Simulation summary

Task: estimate the r2SCAN+D3(BJ)-ATM result for As substituting for Sn in Ag2Sn [C2/m] (1 in 12).
Answer: mean density of states in a window of roughly ±0.4 eV centred on E_F 0.305 states/eV per atom

Task: estimate the G0W0 from r2SCAN result for monoclinic MgHf3S6 [C2/m, no. 12] (start: r²SCAN).
Answer: G0W0 quasiparticle lifetime of electrons 2 eV above the Fermi level 2.5 fs, electron inelastic mean free path λ at 2 eV in the G0W0 approximation 0.7 nm and electron inelastic mean free path λ at 5 eV in the G0W0 approximation 0.7 nm